Computed values

BaOsGeO6 [#149] was studied in GW (G0W0 from HSE06) (remark: doubtful), where its calculated electronic band gap equals 2.17 eV. Hg3CdSe4 [Pmn21] was studied in QSGW, where its calculated electronic band gap equals 0.51 eV. Within MN15-L, In2AlP2As [#119] ((001) in-plane biaxial strain of +1.6%) is found to have a calculated electronic band gap of 1.59 eV. YHfCu2 [#123] was studied in HSE06, where its calculated electronic band gap equals 0.00 eV.